Simulation summary

the nickel copper germanide NiCu5Ge2 in Pbam, No. 55 was studied in r2SCAN meta-GGA, where its magnitude of the Ge quadrupole coupling constant equals 13.2 MHz and its highest Ge NQR frequency equals 2.18 MHz.